At the r2SCAN+rVV10 level, triclinic C17H17ClN2O in P-1 shows a C 2p orbital occupancy per atom of 2.8, a band center ε_2p − E_VBM of occupied C states of -5.14 eV, a H 1s orbital occupancy per atom of 0.7, a band center ε_1s − E_VBM of occupied H states of -5.60 eV, an O 2p orbital occupancy per atom of 4.7 and a band center ε_2p − E_VBM of occupied O states of -3.36 eV.